Simulation summary

Formula, Space group, Method, Wire-grid polarizer extinction ratio at 365 nm [dB], Wire-grid polarizer transmittance at 365 nm [%]
monoclinic C4HfSc5, C2/m, "Meep, on r2SCAN", 19.4, 66
tetragonal Pd4Y, P4/m, "Meep, on r2SCAN", 30.1, 67
rhombohedral GdNi9Y2, R-3m, "Meep, on r2SCAN", 26.1, 67
orthorhombic BRuTa, Pmma, "Meep, on r2SCAN", 44.3, 62